Calculated properties

| crystal | symmetry | functional | result |
|---|---|---|---|
| SmMn7O12 | Im-3, no. 204 | DFT-r2SCAN | cell volume V 408.8 Å³; number of atoms in the cell 40 |
| CuAsS2 | R3m, no. 160 | DFT-PBEsol | volume of the conventional unit cell (hexagonal axes, Z = 3) 238.7 Å³; volume per atom 19.89 Å³ |
| SrTiN2 | P4/nmm, no. 129 | r²SCAN+rVV10 | volume of the conventional unit cell 115.0 Å³; number of formula units Z 2; volume per atom 14.37 Å³ |
| BaPd2SnSb | P4/nmm, no. 129 | DFT-r2SCAN | unit-cell volume (Z = 2) 247.3 Å³ |
| LiCo2P | Fm-3m, no. 225 | DFT-PBE | volume of the conventional unit cell 154.9 Å³; number of formula units Z 4 |
| Cs2KRbPt2C4 | Cm, no. 8 | PET-OMat-S (machine-learned potential) | cell volume (20 atoms) 563.8 Å³; volume per atom 28.19 Å³ |
| Cr2O5 | P1, no. 1 | r²SCAN+U | unit cell volume 231.4 Å³; number of atoms in the cell 14 |
| Sc2NaAgTe4 | Ima2, no. 46 | DFT-r2SCAN | unit cell volume 891.7 Å³; number of atoms in the cell 32; volume per atom 27.87 Å³ |